Simulation summary

Q: What does r2SCAN+U+rVV10 give for Rb₂WBr₄F₂ (space group C2/m, No. 12)?
A: The unit-cell volume (18 atoms) is 490.7 Å³ and the volume per atom is 27.26 Å³.

Q: What does r²SCAN give for TiAg₂ intermetallic (space group P4/nmm, No. 129)?
A: The unit-cell volume (Z = 2) is 103.1 Å³ and the volume per atom is 17.19 Å³.

Task: estimate the r²SCAN result for In2Cr3O12 (space group P213).
Answer: unit-cell volume 1197 Å³ and number of atoms in the cell 68

Q: What does r2SCAN+rVV10 give for CaBe(OH)₄ (space group Cc, No. 9)?
A: The unit-cell volume is 322.0 Å³, the number of atoms in the cell is 40 and the volume per atom is 8.050 Å³.

Task: estimate the GGA-PBE result for V₄Cu₂C (vanadium copper carbide) (space group Fd3̄m, No. 227).
Answer: unit-cell volume (112 atoms) 1337 Å³

Task: estimate the EAM (force field) result for hcp Ag (space group P6₃/mmc, No. 194).
Answer: unit-cell volume (2 atoms) 34.20 Å³

Task: estimate the PET-OMAD-S (machine-learned potential) result for TiTa2C2 (space group C2/c).
Answer: unit-cell volume 249.1 Å³, number of formula units Z 4 and volume per atom 12.45 Å³

Q: What does PBE+D3(BJ) give for ordered InSe₀.₅S₀.₅ (space group Cm, No. 8)?
A: The unit-cell volume is 881.3 Å³ and the number of atoms in the cell is 32.

Q: What does r2SCAN+rVV10 give for Na₃LuAt₆ (space group C2, No. 5)?
A: The unit-cell volume (Z = 2) is 794.4 Å³.

Q: What does MACE-MPA-0 (machine-learned potential) give for Al2PSb (space group R3m)?
A: The unit-cell volume (hexagonal axes) is 595.2 Å³ and the number of formula units Z is 6.

Q: What does GGA-PBEsol give for Ca₄FeNi₂C₅ (calcium iron nickel carbide) (space group C2/m, No. 12) (remark: not the ground state)?
A: The unit-cell volume is 367.0 Å³ and the number of formula units Z is 2.

Task: estimate the PET-MAD-S 1.6 (machine-learned potential) result for W₄C₃ (tungsten carbide) (space group Cmmm, No. 65).
Answer: unit-cell volume (14 atoms) 155.6 Å³

Q: What does HSE give for Ca₂CoNi₃P₄ (calcium cobalt nickel phosphide) (space group P4̄m2, No. 115) (remark: doubtful)?
A: The unit-cell volume (Z = 1) is 144.8 Å³.

Task: estimate the r²SCAN result for Sc5Pd2In4 (space group Pbam).
Answer: unit-cell volume (22 atoms) 456.7 Å³ and volume per atom 20.76 Å³

Q: What does r2SCAN+rVV10 give for Sr₂TaO₃N (space group Immm, No. 71)?
A: The unit-cell volume (Z = 2) is 203.8 Å³.

Task: estimate the r²SCAN result for BaZnSi (barium zinc silicide) (space group P6₃/mmc, No. 194).
Answer: unit-cell volume 161.2 Å³, number of formula units Z 2 and volume per atom 26.87 Å³